DFT results

Q: What does r2SCAN+rVV10 give for NiPdTe4 (space group P2/m)?
A: The mean Bader basin volume (Ni) is 12.7 Å³, the mean Bader basin volume (Pd) is 18.2 Å³ and the mean Bader basin volume (Te) is 27.6 Å³.

Q: What does r2SCAN+rVV10 give for TiSn₄S₆ (10-1) (space group No. 9)?
A: The surface energy is 0.24 J/m2.

Task: estimate the r2SCAN+rVV10 result for Cu₂SbTe₂ (space group No. 194) (remark: metallic, and in good metals electrons carry most of the heat).
Answer: bulk over shear modulus 2.68, longitudinal sound speed 3.08 km/s, transverse sound speed 1.54 km/s, mean sound speed 1.72 km/s, Debye temperature 182 K and minimum lattice thermal conductivity 0.43 W/(m K)

Q: What does r2SCAN+rVV10 give for K₃PdCl₅ (space group No. 127)?
A: The mean Bader basin volume (K) is 20.8 Å³, the mean Bader basin volume (Pd) is 22.1 Å³ and the mean Bader basin volume (Cl) is 31.6 Å³.

Task: estimate the r2SCAN+U+rVV10 result for FePdBr₆ (space group No. 12).
Answer: hole mass (at 6° from [10−1]) 0.28 m_e, hole mass (at 5° from [101]) 0.93 m_e and hole mass (along b) 14 m_e

Q: What does r2SCAN+U give for molybdenum trioxide (space group No. 173)?
A: The net magnetic moment is 0.00 μB/atom.

Task: estimate the PET-MAD-S 1.6 (machine-learned potential) result for Ti4InGeC2 (space group P-6m2).
Answer: elastic constant C44 109.9 GPa, Poisson's ratio (Hill average) 0.207, longitudinal speed of sound in a polycrystal 6.566 km/s, transverse speed of sound in a polycrystal 3.992 km/s and elastic Debye temperature 542.7 K

Task: estimate the r2SCAN+rVV10 result for FrI₂F (space group No. 123).
Answer: field gradient Vzz (Fr) 13.9 ×10²¹ V/m², field gradient's asymmetry (Fr) 0.00, field gradient Vzz (I) 129 ×10²¹ V/m², field gradient's asymmetry (I) 0.00, quadrupole coupling size (I) 2153 MHz and highest NQR line (I) 646 MHz

Q: What does r2SCAN give for BaPb₂BrF₅ (space group No. 129)?
A: The hole mass (in the ab plane) is 1.5 m_e.

Task: estimate the HSE06 result for Ni₃AgCu₂Au₂ (space group No. 160) (remark: doubtful: it includes the strain energy of another functional's geometry).
Answer: formation energy 0.18 eV/atom

Q: What does r2SCAN give for Li₂Ga₇ (space group No. 8)?
A: The shear modulus is 45 GPa and the Young's modulus is 106 GPa.

Q: What does r2SCAN with HSE06 band edges give for a Zr atom occupying a La lattice site in Li₅La₅Si₄N₁₂ (space group No. 117) (2d site at (0, 0.5, 0.5), at the chemical potential limit giving the lowest defect formation energy) (remark: further charges may be stable)?
A: The formation energy with Fermi level at valence band top (charge +1) is -1.00 eV, the formation energy with Fermi level at valence band top (charge 0) is 2.21 eV and the formation energy with Fermi level at valence band top (charge -1) is 5.79 eV.